Calculated properties

Compound  Symmetry  Method  Remark  Result
tetragonal CsCuSe  #129  DFT-r2SCAN  -  density ρ 5.56 g/cm3; E$_{hull}$ (compound itself excluded from the hull) 104 meV per atom; cohesive energy E$_{c}$ 3.06 eV atom⁻¹
triclinic Hg$_{3}$OCl  #2  r2SCAN+rVV10  -  calculated band gap 0.44 eV
cubic Cs$_{2}$RbTlBr$_{6}$  #225  HSEsol  -  formation enthalpy -1.39 eV atom⁻¹
MgAl2As2Te2  P-3m1  r2SCAN+rVV10  -  density ρ 4.37 g/cm3; E$_{hull}$ (compound itself excluded from the hull) 92 meV per atom; cohesive energy E$_{c}$ 3.48 eV atom⁻¹; N(E$_{F}$) 0.02 per eV per atom
tetragonal ZrTi$_{2}$Co$_{4}$Sn  #139  DFT-r2SCAN  -  density ρ 7.78 g/cm3; E$_{hull}$ (compound itself excluded from the hull) 9 meV per atom; cohesive energy E$_{c}$ 5.05 eV atom⁻¹; N(E$_{F}$) 0.34 per eV per atom
spinel manganese thiochromite  #227  DFT-PBE  not the ground state  formation enthalpy -0.71 eV atom⁻¹
LiSc2Ir  P4/mmm  DFT-PBEsol  -  density ρ 6.35 g/cm3; N(E$_{F}$) 0.81 per eV per atom
Mn3SeTe2  Imm2  DFT-PBE  -  calculated band gap 0.00 eV